First-principles data

CuGeSc (P-62m, hexagonal)
functional: r²SCAN+rVV10
volume of the unit cell: 144.6 Å³
number of formula units Z: 3

TeO3 (R-3c)
functional: PBEsol
volume of the unit cell (hexagonal axes, Z = 6): 280.5 Å³
volume per atom: 11.69 Å³

In2GaAs3 (Imm2)
functional: r2SCAN
volume of the unit cell (12 atoms): 317.6 Å³

D022 VAl3 (I4/mmm)
functional: r2SCAN
volume of the unit cell: 115.5 Å³
number of atoms in the cell: 8
volume per atom: 14.44 Å³

GePb<sub>3</sub>Sn<sub>2</sub> (P3m1, trigonal)
functional: r2SCAN
volume of the unit cell: 218.0 Å³
number of formula units Z: 1

AlY<sub>2</sub>Zn (Fm-3m, cubic)
functional: rSCAN
volume of the unit cell: 369.1 Å³
number of formula units Z: 4

Rb2Ag2BaI6 (C2/m)
functional: r²SCAN+rVV10
volume of the unit cell (22 atoms): 1005 Å³

BiLaReSb (I4/mmm, tetragonal)
functional: PBEsol
volume of the unit cell (Z = 4): 399.4 Å³